At the r2SCAN level, trigonal Y3Se2S (P-3m1) shows a daylight transmission at 10 nm thickness of 76 %, a width of the energy range where the principal components of Re ε differ in sign of 0.00 eV and an absorptive part ε_2 of the interband dielectric function averaged from 800 to 2500 nm of 9.0.
According to r2SCAN, rhombohedral TaZr3N4 (R-3m) has a daylight transmission at 10 nm thickness of 51 %, a width of the energy range where the principal components of Re ε differ in sign of 0.00 eV and an absorptive part ε_2 of the interband dielectric function averaged from 800 to 2500 nm of 27.